When tetragonal MnFeSn4 (space group P4/nbm, tetragonal) is calculated with r2SCAN meta-GGA, the magnetic moment is 0.00 μB per formula unit.
We ran r2SCAN+rVV10 on tetragonal Hf3Te (space group P4/nmm, tetragonal) and found that its magnetic moment is 0.00 μB per formula unit.